First-principles data

caesium hexafluorohafnate (Cs2HfF6) (P-3m1); HSEsol; highest Γ-point phonon frequency including LO-TO splitting 592 cm^-1